First-principles data

- F4 O3 Se1 Y4 (space group I4mm): r2SCAN meta-GGA electron effective mass m* 0.48 m₀
- LaPtP (space group P63/mmc): r2SCAN meta-GGA lightness (L*) 67, CIE a* -2, CIELAB yellow-blue coordinate b* 1, C*ab 2
- Al1 V3 (space group P4/mmm): r2SCAN meta-GGA ε2^inter(0.5 eV) 35, ε2^inter(0.75 eV) 37, ε2^inter(1 eV) 34, ε2^inter(1.25 eV) 31, ε2^inter(1.5 eV) 30, ε2^inter(2 eV) 26
- GeO2 (germanium dioxide) (space group Ima2): DFT (PBEsol) wavenumber of the lowest-lying optical phonon at the Brillouin zone centre (negative if imaginary) 74.65 1/cm
- Y6TaNbO14 (space group C2/m), neutral O vacancy (site 1 of 5), 44-atom cell: DD-PBE0 calculated largest energy gap near the Fermi level 2.739 eV, calculated energy separation between the highest filled and lowest empty states 2.452 eV
- B2 Ga2 Mn5(100) slab (space group Cmce), outermost layer Ga, subsurface 2 Mn: r2SCAN meta-GGA scalar surface stress ½ Tr f (positive if tensile) 1.1 N/m
- Cs3Sb2I9 (cesium antimony iodide) (space group P63/mmc): r2SCAN+rVV10 Cs-projected mean phonon frequency 36 1/cm, Sb-projected mean phonon frequency 110 1/cm, I-projected mean phonon frequency 63 1/cm
- As1 Mg1 S3 (space group C2/m), 300 K: r2SCAN+rVV10 lattice contribution to the thermal conductivity along a within one grain of size 100 nm 5.8 W/mK, intragranular κ_lat along the b axis (grain size 100 nm) 5.5 W/mK, lattice thermal conductivity along the c axis within a single 100 nm grain 1.5 W/mK
- Ba1 Cs4 F6 (space group R-3c): HSE06, on the structure from r2SCAN, of the electrons alone, at long wavelengths HSE06 birefringence 0.015, HSE06 refractive index 1.478
- Sc6 Se4 Te1 (space group C2/m): r2SCAN+rVV10 formation energy from the elements -1.55 eV/atom
- Cu2GeTe3 (copper germanium telluride) (space group Imm2), electron transport: r2SCAN with spin–orbit coupling (remark: The undoped crystal's own electrons and holes change the coefficient by 10 μV/K or more up to 10²⁰ per cm³ at 300 K, up to 10²¹ at 600 K and up to 10²¹ at 900 K, and the second set's often at heavier doping and lower temperature too. Those values, of which some even have their sign reversed, hang on the overlap, and on giving electrons and holes the same relaxation time. r2SCAN can close a real gap) S at carrier concentration 1e+18 cm⁻³ and T = 600 K -1 uV/K, S at carrier concentration 1e+19 cm⁻³ and T = 600 K -2 uV/K, S at carrier concentration 1e+20 cm⁻³ and T = 600 K -6 uV/K, S at carrier concentration 1e+21 cm⁻³ and T = 600 K -29 uV/K
- Te incorporated on the As sublattice at the In0.5Al0.5As-on-In0.5Ga0.5As(001) interface, 1.44 x 10^14 cm^-2: r2SCAN meta-GGA energy at the As site in bulk In0.5Ga0.5As relative to the main interface site -0.08 eV, energy for As-site substitution in the seventh In0.5Ga0.5As atomic plane with respect to the main interfacial site -0.07 eV, site energy for As-site substitution in the third atomic plane of In0.5Ga0.5As (referenced to the main interfacial site) 0.00 eV, impurity energy on the As sublattice in the first atomic plane of In0.5Ga0.5As, referenced to the principal interfacial site 0.09 eV, energy for As-site substitution in the second In0.5Al0.5As atomic layer with respect to the main interfacial site 0.20 eV, energy at the As site in bulk In0.5Al0.5As relative to the main interface site 0.26 eV